Simulation summary

[r2SCAN] KCuHfS3 [Cmcm]: unit cell volume (24 atoms) = 512.2 Å³
[r2SCAN+rVV10] Ca3Ga2As4 [C2/c]: conventional cell volume = 861.8 Å³, number of atoms in the cell = 36
[PBE+U] Fe2Mo2O7 [Fdd2]: conventional cell volume = 1230 Å³, number of atoms in the cell = 88
[HSE06] Ba4SiBr4 [C2/m]: volume of the conventional unit cell (Z = 2) = 798.8 Å³
[PBEsol] BaCaAl4Se4Te4 [C222]: cell volume = 829.6 Å³, number of formula units Z = 2
[r2SCAN+rVV10] Ag3Hg2Ga3Te8 [P-4]: unit cell volume = 500.2 Å³, number of atoms in the cell = 16, volume per atom = 31.26 Å³
[r2SCAN+rVV10] Sn3Bi2 [R-3m]: unit cell volume (hexagonal axes) = 455.9 Å³, number of formula units Z = 3
[r2SCAN] YTa2B2 [Cmmm]: volume of the unit cell = 150.0 Å³, number of formula units Z = 2
[PBE] Be4Si2O7(OH)2 [Cmc21]: cell volume = 627.6 Å³, number of atoms in the cell = 68
[r2SCAN] Y2Rh3Si2 [Pbam]: unit cell volume (14 atoms) = 242.8 Å³
[r2SCAN+rVV10] Cd2SnGeN4 [I-4]: volume of the unit cell = 226.7 Å³, number of formula units Z = 2, volume per atom = 14.17 Å³
[PET-OMAD-S (machine-learned potential)] Na5AuO2Te [P4/mmm]: unit-cell volume (Z = 1) = 192.0 Å³
[r2SCAN] YMn4Ga4Al4 [I4/mmm]: volume of the conventional unit cell (Z = 2) = 407.4 Å³
[HSE06] NiAs-type titanium monosulphide: volume of the unit cell (4 atoms) = 57.64 Å³
[r2SCAN+D4] Rb2TlInO4 [P2/m]: unit cell volume (Z = 1) = 128.3 Å³
[PET-MAD-S 1.6 (machine-learned potential)] ditantalum pentoxide (Ta2O5) [Cmmm]: unit cell volume (14 atoms) = 193.0 Å³
[MACE-MPA-0 (machine-learned potential)] AgInSb [P4/nmm]: unit cell volume (6 atoms) = 158.8 Å³
[r2SCAN+U+rVV10] tungsten(IV) oxydichloride (WOCl2) [P42/mcm]: cell volume V (16 atoms) = 325.4 Å³
[r2SCAN] Nb2CN [P-6m2]: unit cell volume (Z = 2) = 87.43 Å³, volume per atom = 10.93 Å³
[rSCAN] AlBP2 [P-4m2]: volume of the unit cell = 63.16 Å³, number of formula units Z = 1
[LDA] CuIn2GeO6 [P-6m2]: conventional cell volume (Z = 1) = 113.8 Å³
[SevenNet-0 (machine-learned potential)] Ba2RuTaO6 [Fm-3m]: cell volume = 553.2 Å³, number of atoms in the cell = 40, volume per atom = 13.83 Å³
[PBE] AlB2-type BaGa2: unit cell volume = 88.44 Å³, number of atoms in the cell = 3, volume per atom = 29.48 Å³
[PBE] Sr2PdTeO6 [I4/m]: unit cell volume (Z = 2) = 281.9 Å³, volume per atom = 14.10 Å³